Simulation summary

Task: estimate the r2SCAN result for the Cu-Ag compound Cu₃Ag (Pmma, orthorhombic).
Answer: ħω_p,a 8.7 eV, ħω_p,b 8.9 eV and ħω_p,c 8.4 eV

Q: What does r2SCAN+rVV10, harmonic give for SbS2 (C2/m)?
A: The lowest Γ-point optical phonon frequency (r2SCAN, negative if imaginary) is 45 1/cm, the highest optical phonon frequency at the Gamma point calculated with r2SCAN without LO/TO splitting is 479 1/cm, the minimum r2SCAN phonon frequency at cell-doubling zone-boundary points (negative if imaginary) is -41 1/cm, the wavenumber of the largest imaginary mode at the r²SCAN level (written as negative, 0 if absent) is -41 1/cm and the maximum phonon frequency (r2SCAN) is 479 1/cm.

Q: What does r2SCAN give for ordered Ti₃In₀.₇₅Ga₀.₂₅ (P4/mmm, tetragonal)?
A: The elastic tensor component C11 is 116 GPa, the elastic tensor component C12 is 101 GPa, the elastic tensor component C13 is 91.0 GPa, the elastic tensor component C33 is 122 GPa, the elastic tensor component C44 is 85.1 GPa and the elastic tensor component C66 is 83.2 GPa.

Task: estimate the r2SCAN+rVV10 result for the (001) surface of SrIn2Se4 (Fddd) (ending in half a plane of Se over 2 Sr, 2 Se, In, In, 4 Se, In, In, 2 Se, 2 Sr, 2 Se and In and, on the other side, ending in half a plane of Se over In, In, 4 Se, In, In, 2 Se, 2 Sr, 2 Se, In, In, 4 Se, In, In, 2 Se and 2 Sr).
Answer: mean surface energy γ 0.61 J/m², occupied surface-state energy relative to the VBM 0.52 eV and mean direction-averaged surface stress (tensile positive) 0.2 N/m

Q: What does r2SCAN+rVV10 give for ScSb(100)/PtP₂(100) (remark: this method failed a lab check: work of separation)?
A: The work of separation W_sep is 1.87 J/m².

Q: What does r2SCAN+U+rVV10 give for K3Ni2O4 (Cmcm)?
A: The mass density is 3.53 g cm⁻³ and the ΔE vs. competing phases is -3 meV/atom.

Task: estimate the r2SCAN+rVV10 result for Y₆Bi₂SbTe₃ (C2/m, monoclinic).
Answer: reflectance at 450 nm 34 %, reflectance at 550 nm 31 %, reflectance at 633 nm 28 % and reflectance at 650 nm 27 %

Q: What does r2SCAN give for Ag₇Sb₉O₂₅ (R3m, rhombohedral)?
A: The energy above the ground-state hull is 46 meV/atom, the atomisation energy per atom is 3.94 eV per atom, the mass density is 6.91 g cm⁻³ and the ΔHf (incl. SOC) is -1.145 eV per atom.

Q: What does HSE06 give for Na₂Er₂O(BO₃)₂ (P2₁/c, monoclinic) (remark: 4f levels left out)?
A: The computed smallest direct band-gap energy Eg,dir is 6.17 eV.

Task: estimate the r2SCAN result for 121Sb Mössbauer spectroscopy of nickel palladium antimonide NiPd₃Sb₂ (Ibam, orthorhombic).
Answer: antimony isomer shift referenced to InSb 0.91 mm/s, nuclear quadrupole coupling constant of antimony 3.66 mm/s, electric field gradient Vzz at Sb -8.35 ×10²¹ V/m² and (Vxx − Vyy)/Vzz at the Sb site 0.08

Experimentally, AgInSe2 (I-42d) has a density of 5.81 g/cm³ (chalcopyrite, X-ray) and a cohesive energy of 3.122 eV per atom (heat of atomization).
Q: What does r2SCAN+rVV10 give for chalcopyrite AgInSe₂?
A: The mass density is 5.73 g cm⁻³, the ΔE vs. competing phases is -18 meV/atom and the atomisation energy per atom is 3.30 eV per atom.

Q: What does r2SCAN give for V2Rh5Ir (Amm2)?
A: The elastic tensor component C44 is 164 GPa, the elastic tensor component C55 is 123 GPa and the elastic tensor component C66 is 116 GPa.